DFT results

Q: What does GGA-PBEsol give for YGaAl (P63/mmc)?
A: The volume of the unit cell (Z = 4) is 239.6 Å³.

Task: estimate the r2SCAN+U result for Sr7LaCu4(CO4)(AsO4)7 (Pm, monoclinic).
Answer: cell volume (52 atoms) 776.4 Å³ and volume per atom 14.93 Å³

Q: What does r2SCAN+rVV10 give for Ba2Sc2Ge2O (I4/mmm, tetragonal)?
A: The conventional cell volume (14 atoms) is 342.2 Å³.

Task: estimate the r²SCAN result for Li3CuSiO4 (Fmm2, orthorhombic).
Answer: volume of the conventional unit cell (36 atoms) 339.1 Å³

Task: estimate the r²SCAN result for TiSi2O6 (Pbca, orthorhombic).
Answer: unit cell volume 1016 Å³ and number of atoms in the cell 72

Q: What does r2SCAN+D3(BJ) give for PdTa2Se5 (palladium tantalum selenide) (Cmcm, orthorhombic)?
A: The volume of the conventional unit cell (32 atoms) is 732.6 Å³.

Task: estimate the r2SCAN0 result for La5YO9 (lanthanum yttrium oxide) (P31m, trigonal).
Answer: volume of the conventional unit cell (Z = 1) 236.7 Å³

Q: What does r²SCAN give for the Sc-Fe-Co compound Sc8FeCo2 (C2/m, monoclinic)?
A: The conventional cell volume (Z = 2) is 423.5 Å³.

Task: estimate the r²SCAN result for IrSbS (Pca21, orthorhombic).
Answer: unit-cell volume 224.2 Å³ and number of atoms in the cell 12

Task: estimate the MACE-MPA-0 (machine-learned potential) result for Lu2ScAlO6 (lutetium scandium aluminum oxide) (P4/mmm, tetragonal).
Answer: cell volume V 111.9 Å³, number of atoms in the cell 10 and volume per atom 11.19 Å³

Task: estimate the HSEsol result for AgHg2InTe4 (I-4).
Answer: volume of the unit cell (Z = 2) 534.1 Å³ and volume per atom 33.38 Å³

Q: What does SevenNet-l3i5+D3(BJ) (machine-learned potential) give for In2AlP2As (Cm, monoclinic)?
A: The volume of the conventional unit cell is 589.5 Å³ and the number of atoms in the cell is 24.